Calculated properties

BaCaP4O12 (P21/c) by DFT (r2SCAN) => band gap pressure coefficient 87.3 meV/GPa, computed volumetric deformation potential of the energy gap -3.65 eV, computed change in the smallest direct energy gap per unit volumetric strain -4.08 eV, bulk modulus B 41.8 GPa